Computed values

crystal & symmetry & system & method & remark & result & measured \\
\hline
NaMnCm3Ti3O12 & P1 & - & r2SCAN+U & - & calculated energy gap 1.1 eV & - \\
Br$_{5}$Cs$_{3}$Hg & Pnma & - & HSE06 & - & calculated smallest valence-to-conduction band separation at the same k-point 3.62 eV; calculated SOC-corrected band gap 3.50 eV; calculated spin-orbit-corrected direct band-gap energy 3.50 eV & - \\
Y4Ga2O9 & P21/c & - & r2SCAN & - & elastic constant C$_{11}$ 213 GPa; elastic constant C$_{12}$ 69.1 GPa; elastic constant C$_{13}$ 81.1 GPa; elastic constant C$_{22}$ 216 GPa; elastic constant C$_{23}$ 86.9 GPa; elastic constant C$_{33}$ 210 GPa & - \\
C12H11FO4S & P-1 & - & r2SCAN+rVV10 & - & energy above hull (E$_{hull}$) 271 meV/atom; E$_{coh}$ 4.92 eV/atom; mass per unit volume 1.51 g cm⁻³ & - \\
Bi$_{2}$S$_{2}$Se & R-3m & 300 K & r2SCAN+rVV10 & - & median speed of heat-carrying phonons along the lowest-κ direction 1.1 km/s; τ$_{median}$ of heat carriers along the axis of smallest κ 58 ps & - \\
Bi$_{3}$S$_{6}$Sb & P2$_{1}$/m & (2 0 -1) slab & r2SCAN+D4 & - & surface formation energy 0.3 J m-2 & - \\
Ge$_{2}$PtTi$_{2}$ & C2/m & - & r2SCAN & - & V/N 16 Å3/atom & - \\
InLa$_{2}$Sb & Cmcm & - & r2SCAN+rVV10 & - & 5d-projected local density of states at the Fermi level per eV per lanthanum atom 0.66; 4f-projected local density of states at the Fermi level per eV per lanthanum atom 0.040; 5s-projected local density of states at the Fermi level per eV per indium atom 0.005; 5p-projected local density of states at the Fermi level per eV per indium atom 0.27; 5s-projected local density of states at the Fermi level per eV per antimony atom 0.001; 5p-projected local density of states at the Fermi level per eV per antimony atom 0.057 & - \\
AcBiCr$_{2}$O$_{6}$ & R3 & - & r2SCAN+U shifted to the HSE06 gap & - & ordinary index n$_{o}$ at 589 nm (E ⊥ c) 2.43; index of refraction for c-polarized light (589 nm) 2.38 & - \\
Al$_{3}$As$_{2}$InP$_{2}$ & R3m & +2% biaxial strain parallel to (0001) & PBEsol+D3(BJ) & - & energy relative to the unstrained structure 8.823 meV/atom; average in-plane stress (tensile positive) 3.119 GPa & - \\
Ge$_{3}$OZr$_{5}$ & P6$_{3}$/mcm & - & r2SCAN & - & average imaginary part of the interband relative permittivity (800–2500 nm) 29 & - \\
bixbyite yttrium oxide & - & indium hopping between interstitial positions, q = +1 & r2SCAN & - & ΔE$_{m}$ for 3D migration 1.04 eV & - \\
BaNiRhP2 & I-4m2 & - & r2SCAN & - & Ba-site V$_{zz}$ -7.95 ×10²¹ V/m²; EFG asymmetry parameter η at the Ba site 0.00; magnitude of e²qQ/h at the Ba site 45.4 MHz; highest Ba NQR frequency 22.7 MHz; Ni-site V$_{zz}$ 1.93 ×10²¹ V/m²; EFG asymmetry parameter η at the Ni site 0.00 & - \\
FePt$_{2}$W & Pmmm & - & r2SCAN & - & Fermi-level density of states g(E$_{F}$) in the presence of SOC 0.54 per eV per atom; cohesive energy with SOC 5.85 eV/atom & - \\
HgZnTe2 & Pmn21 & electrons & r2SCAN+SOC & The undoped crystal's own electrons and holes change the coefficient by 10 μV/K or more up to 10¹⁸ per cm³ at 900 K, and the second set's often at heavier doping and lower temperature too. Those values hang on the gap, and on giving electrons and holes the same relaxation time. r2SCAN usually makes a gap too narrow. HSE06 gives these bands a gap of 0.72 eV & Seebeck coefficient at 600 K and a carrier concentration of 1e+18 cm⁻³ -215 uV/K; Seebeck coefficient at 600 K and a carrier concentration of 1e+19 cm⁻³ -88 uV/K & - \\
I$_{4}$LiTi & P2/m & - & r2SCAN+U+rVV10 shifted to the HSE06 gap & - & long-wavelength limit of the optical refractive index n$_{∞}$ 2.24; ε$_{inf}$ 5.02; 589 nm refractive index 2.43; long-wavelength Δn 0.188; refractive-index anisotropy at 589 nm 0.310; direct absorption onset at α = 1 μm⁻¹ 2.52 eV & - \\
In7GaP8 & F-43m & self-trapped electron & r2SCAN+rVV10 & no self-trapped carrier was found & stabilisation energy of the self-trapped state 0.00 eV & - \\
AsHgP & P3m1 & - & GW (G₀W₀@r2SCAN) & - & calculated energy gap 1.0 eV & - \\
Al$_{2}$MgTe$_{4}$ & Pc & - & the study of doping limits (r2SCAN+rVV10, against HSE06's band edges) & - & p-type dopability limit above the valence band edge 0.66 eV; n-type doping limit below the CBM 0.75 eV; minimum of the electron and hole doping limits 0.66 eV & - \\
Ga4TiO8 & C2/m & - & r2SCAN+SOC & - & valence-band spin splitting 0.00 meV; valence-band spin-splitting constant 0.00 eV Å; spin splitting of the conduction band 0.00 meV; k-linear conduction-band spin-splitting coefficient 0.00 eV Å & - \\
VMnAl2 & P4/mmm & +1.5% biaxial strain in the (001) plane & HISS & - & calculated energy gap 0.0 eV & - \\
TlBeCl3 & C2/m & - & r2SCAN shifted to the HSE06 gap+SOC & - & direct absorption onset at α = 1 μm⁻¹ 4.94 eV; calculated E$_{onset}$ − E$_{g}$ 0.39 eV; direct absorption onset at α = 10 μm⁻¹ 5.26 eV; α at 589 nm (direct transitions only) 0.00 per μm; ideal PCE at 0.5 μm absorber thickness (direct transitions only) 0.0 % & - \\
Li$_{2}$NaNb$_{3}$O$_{6}$ & Cm & - & MACE-MPA-0 (machine-learned potential) & - & v$_{t}$ (polycrystal) 3.633 km/s; Debye temperature (elastic) 550.2 K & - \\
Ca$_{2}$MgN$_{4}$W & Pmn2$_{1}$ & hole transport & HSE06+SOC & - & max. power factor/τ (T = 300 K) 7.5 ×10¹⁰ W/(m K² s); max. power factor/τ (T = 600 K) 16 ×10¹⁰ W/(m K² s); max. power factor/τ (T = 900 K) 20 ×10¹⁰ W/(m K² s) & - \\
ZrTiRu & P4/nmm & - & r2SCAN & - & reflectance at 450 nm 55 %; reflectance at 550 nm 55 %; reflectance at 633 nm 56 %; reflectance at 650 nm 57 % & - \\
Ge$_{3}$Pt$_{12}$Si & P-42m & - & HSE12s & - & calculated energy gap 0.0 eV & - \\
CuN$_{3}$Sc$_{4}$ & P6$_{3}$/mmc & - & r2SCAN & - & magnetic polarization J 0.13 T; spin polarization of the density of states at the Fermi level 2 % & - \\
cubic perovskite potassium zinc fluoride & - & - & revTPSS & - & bulk elastic modulus 76 GPa & bulk modulus = 79.97 GPa (cubic perovskite, 295 K, adiabatic, from single-crystal elastic constants, ultrasonic pulse) \\
F$_{6}$KMoTl$_{2}$ & Fm-3m & - & HSE06 & - & maximum magnitude of the atomic-sphere moment μ(Mo) 1.72 μ_B & - \\
GaInSe$_{3}$TeZn & P1 & hole transport & HSE06+SOC & - & Seebeck coefficient at 300 K and a carrier concentration of 1e+18 cm⁻³ 429 uV/K; Seebeck coefficient at 300 K and a carrier concentration of 1e+19 cm⁻³ 243 uV/K; Seebeck coefficient at 300 K and a carrier concentration of 1e+20 cm⁻³ 109 uV/K; Seebeck coefficient at 300 K and a carrier concentration of 1e+21 cm⁻³ 52 uV/K & - \\
KNaTiO3 & C2/c & - & r2SCAN & - & calculated energy gap 4.1 eV & - \\
CoPt$_{2}$Rb$_{2}$Se$_{4}$ & C2/m & - & r2SCAN+rVV10 & - & Rb 4p orbital occupancy per atom 6.0; mean energy of the filled rubidium 4p states measured from the valence band edge -11.79 eV; Co 3d orbital occupancy per atom 7.8; mean energy of the filled cobalt 3d states measured from the valence band edge -1.61 eV; Pt 5d orbital occupancy per atom 8.8; mean energy of the filled platinum 5d states measured from the valence band edge -3.09 eV & - \\